Simulation summary

NaAcPb2S4 (Fmmm) by GGA-PBEsol => cell volume 829.5 Å³, number of atoms in the cell 32
HfMn2Si2 (I4/mmm) by r²SCAN => conventional cell volume (10 atoms) 142.0 Å³
germanium ditelluride (I-42d) by r2SCAN+rVV10 => volume of the unit cell 406.1 Å³, number of atoms in the cell 12
Cu7Zn2Al (Cmmm) by r²SCAN => volume of the unit cell 241.4 Å³, number of formula units Z 2, volume per atom 12.07 Å³
MgCd5Se2Te4 (P3m1) by GGA-PBEsol => volume of the unit cell (12 atoms) 381.0 Å³, volume per atom 31.75 Å³
6H-zinc(II) sulfide by r2SCANh => cell volume V (12 atoms) 234.6 Å³
Ba2VIrO6 (Fm-3m) by PBE+U => unit-cell volume (Z = 4) 514.8 Å³
Cu3AgIn5 (I-4m2) by LDA => volume of the conventional unit cell (Z = 2) 344.4 Å³
ZrVTi2Si4 (Cmmm) by PET-OMat-S (machine-learned potential) => unit-cell volume 243.2 Å³, number of formula units Z 2
FePdAl2 (P4/mmm) by HSE06 => volume of the conventional unit cell (4 atoms) 50.42 Å³
rutile hafnium dioxide (P4_2/mnm) by PET-OMAD-S+D3(BJ) (machine-learned potential) => unit-cell volume (Z = 2) 73.33 Å³
CuPbAlAs2 (Pmmm) by PBE+D3(BJ) => unit cell volume (5 atoms) 128.6 Å³